Simulation summary

MgAg2GeS4 in I-4, No. 82 / r2SCAN / energy of formation -0.66 eV per atom
NaNdSiS4 in P2_1/m, No. 11 / r2SCAN shifted to the HSE06 gap (remark: 4f levels left out) / onset of direct absorption at 1 per μm 3.59 eV / calculated onset above band gap 0.30 eV / onset of direct absorption at 10 per μm 4.27 eV / direct absorption at 589 nm 0.00 per μm / efficiency of an ideal solar cell 0.5 μm thick by direct absorption 0.7 %